First-principles data

We ran PBEsol on Pb2ZrTiO6 (Amm2) (biaxial ε_∥ = +1.5%, (001) plane) and found that its mean atomic volume is 14 Å³ per atom.